{"compound": "LiClO4·H2O", "space_group": "P1, triclinic", "method": "G0W0 with the Bethe-Salpeter equation (from r²SCAN)", "energy of the lowest direct exciton by G0W0 and the Bethe-Salpeter equation [eV]": 8.14, "calculated binding energy of the exciton that the optical gap counts [eV]": 2.28}
{"compound": "LaF3", "space_group": "P63/mmc", "method": "G0W0 with the Bethe-Salpeter equation (from r²SCAN)", "energy of the lowest direct exciton by G0W0 and the Bethe-Salpeter equation [eV]": 10.56, "calculated binding energy of the exciton that the optical gap counts [eV]": 1.01}
{"compound": "GaLuN2", "space_group": "P3m1, trigonal", "method": "G0W0 with the Wannier-Mott model (from r²SCAN)", "energy of the lowest direct exciton by G0W0 and the Bethe-Salpeter equation [eV]": 2.90}
{"compound": "lithium beryllium phosphate (LiBePO4)", "space_group": "Pc, monoclinic", "method": "G0W0 with the Bethe-Salpeter equation (from r²SCAN)", "energy of the lowest direct exciton by G0W0 and the Bethe-Salpeter equation [eV]": 9.18, "calculated binding energy of the exciton that the optical gap counts [eV]": 1.12}
{"compound": "InYCl4", "space_group": "C2/c, monoclinic", "method": "G0W0 with the Bethe-Salpeter equation (from r²SCAN)", "energy of the lowest direct exciton by G0W0 and the Bethe-Salpeter equation [eV]": 5.06, "calculated binding energy of the exciton that the optical gap counts [eV]": 0.64}
{"compound": "barium lithium hydride (LiBaH3)", "space_group": "Pm-3m, cubic", "method": "G0W0 with the Bethe-Salpeter equation (from r²SCAN)", "energy of the lowest direct exciton by G0W0 and the Bethe-Salpeter equation [eV]": 4.45, "calculated binding energy of the exciton that the optical gap counts [eV]": 0.19}
{"compound": "BeSiO3", "space_group": "Aem2, orthorhombic", "method": "G0W0 with the Bethe-Salpeter equation (from r²SCAN)", "energy of the lowest direct exciton by G0W0 and the Bethe-Salpeter equation [eV]": 8.55, "calculated binding energy of the exciton that the optical gap counts [eV]": 0.98}